{"compound": "CdZn3S3Te", "space_group": "P3m1", "system": "at 2 GPa", "method": "MACE-MPA-0 (machine-learned potential)", "lowest optical phonon at the zone centre (negative if imaginary) [cm⁻¹]": 32.38}
{"compound": "Pd9Ag2Sn", "space_group": "P4/mmm", "method": "DFT (r2SCAN)", "plasma frequency [eV]": 3.98, "rms Fermi velocity [×10⁵ m/s]": 3.24, "resistivity times mean free path [×10⁻¹⁶ Ω m²]": 12.8, "lowest plasma frequency [eV]": 3.65, "highest plasma frequency [eV]": 4.13, "resistivity times mean free path along best axis [×10⁻¹⁶ Ω m²]": 12.3}
{"compound": "a-Be0.7Si0.3O1.3 on top of GaN", "method": "r²SCAN with hybrid band edges", "remark": "a learned potential made the glass", "hole barrier [eV]": 1.67}
{"compound": "La3Pt2", "space_group": "R-3", "method": "DFT (r2SCAN)", "plasma frequency [eV]": 2.10, "rms Fermi velocity [×10⁵ m/s]": 2.32, "resistivity times mean free path [×10⁻¹⁶ Ω m²]": 27.9, "lowest plasma frequency [eV]": 2.09, "highest plasma frequency [eV]": 2.13, "resistivity times mean free path along best axis [×10⁻¹⁶ Ω m²]": 26.8}
{"compound": "NaFeAlH6", "space_group": "P312", "system": "(0001) surface, no spin", "method": "r²SCAN+rVV10", "surface ionization energy [eV]": 2.49}
{"compound": "BONH2", "space_group": "P-1", "method": "HSE06+D3", "energy of formation [eV per atom]": -1.19}
{"compound": "gadolinium zirconate (Gd2Zr2O7)", "space_group": "Fd-3m", "method": "DFT (r2SCAN)", "net moment [μB per atom]": 0.00}
{"compound": "Ga4GeSb2Te", "space_group": "I-42m", "method": "r²SCAN+rVV10 shifted to the HSE06 gap", "refractive index at 589 nm (across c)": 4.86, "refractive index at 589 nm (along c)": 4.84}